Task: estimate the r2SCAN+U result for Rb4CuPu3O12 (space group P1).
Answer: total spin moment per formula unit 3.0 μB

Q: What does DFT (r2SCAN) give for PuRhIn (space group P-62m, #189) (remark: not the ground state)?
A: The magnetic moment is 5.26 μB per formula unit.

Q: What does DFT (r2SCAN) give for YFeIr (space group Imma)?
A: The total magnetic moment per formula unit is 2.69 Bohr magnetons.

Task: estimate the r2SCAN+U+rVV10 result for C2H6MnO6 (space group P21/c).
Answer: magnetic moment 0.00 μB/formula unit

Task: estimate the DFT (r2SCAN) result for LiNdO2 (space group I-4m2, #119) (remark: 4f moments left out).
Answer: magnetic moment 0.00 μB per formula unit

Task: estimate the r2SCAN+rVV10 result for Ba6Pt2TlBi (space group Amm2, #38).
Answer: total spin moment per formula unit 0.00 μB

Task: estimate the r2SCAN+rVV10 result for Rb2HgCl4 (space group I4/mmm).
Answer: total magnetic moment per formula unit 0.00 μB

Q: What does HSEsol give for Th3Ni3Bi4 (space group I-43d, #220)?
A: The net moment per formula unit is 0.00 μB.

Q: What does r2SCAN+U give for Li4V3O7 (space group P1, #1)?
A: The magnetic moment per formula unit is 1.00 μB.

Task: estimate the DFT (r2SCAN) result for BaNi2Pb2O7 (space group I4/mmm, #139) (remark: not the ground state).
Answer: net moment per formula unit 3.97 μB

Q: What does DFT (r2SCAN) give for NaVMoO6 (space group P3, #143)?
A: The magnetic moment is 0.00 μB per formula unit.

Task: estimate the r2SCAN+U+rVV10 result for PdTiO2 (space group Pm, #6) (remark: the magnetic order is undecided).
Answer: net magnetic moment 0.33 μB per formula unit

Q: What does DFT-PBE give for CaSn3 (space group Pm-3m, #221)?
A: The net magnetic moment is 0.00 μB per formula unit.

Q: What does DFT (r2SCAN) give for Ni6GaAs (space group P4/mmm)?
A: The net moment is 0.46 μB/formula unit.

Task: estimate the DFT-PBEsol result for NaFe2Sb2 (space group I4/mmm, #139) (remark: another spin order may be lower).
Answer: net moment 4.09 μB/formula unit

Q: What does DFT (r2SCAN) give for Sr2LaMn2O7 (space group I4mm) (remark: the magnetic order is undecided)?
A: The total spin moment per formula unit is 7.00 μB.

Q: What does DFT (r2SCAN) give for VMn5Ga4 (space group P4/mmm)?
A: The net moment per formula unit is 8.13 μB.

Q: What does DFT-PBEsol give for Co3Pt (space group Pm-3m)?
A: The total magnetic moment per formula unit is 5.59 Bohr magnetons.

Task: estimate the PBE0 result for RbK3Cl4 (space group Im-3m, #229).
Answer: net magnetic moment 0.00 μB/formula unit

Task: estimate the DFT (r2SCAN) result for MnRhGe (space group P-62m) (remark: another spin order may be lower).
Answer: net magnetic moment 4.02 μB/formula unit

Task: estimate the r2SCAN+rVV10 result for CuPuBr6 (space group C2/m).
Answer: magnetic moment 3.00 μB/formula unit

Task: estimate the DFT (r2SCAN) result for Mn2Co4SiAs (space group P4/mmm, #123).
Answer: total moment μ_tot 11.00 μB per formula unit

Task: estimate the DFT (r2SCAN) result for Fe2NiPd (space group P4/mmm, #123).
Answer: total spin moment per formula unit 7.06 μB

Q: What does r2SCAN+rVV10 give for cesium pentafluorotellurate(IV) (space group Pnma, #62)?
A: The magnetic moment is 0.00 μB/formula unit.